First-principles data

Q: What does r²SCAN give for the Mössbauer signal from 193Ir nuclei in Y2Rh2Ir3B4 [#69]?
A: The average Mössbauer isomer shift (IS) referenced to iridium metal is -0.10 mm/s.

Task: estimate the r²SCAN result for the Mössbauer signal from 193Ir nuclei in La6RuIr2Au [#146].
Answer: average Mössbauer isomer shift (IS) referenced to iridium metal 3.45 mm/s

Task: estimate the r²SCAN result for the Mössbauer signal from 193Ir nuclei in Rh4Ir5 [#139].
Answer: average Mössbauer isomer shift (IS) referenced to iridium metal 0.40 mm/s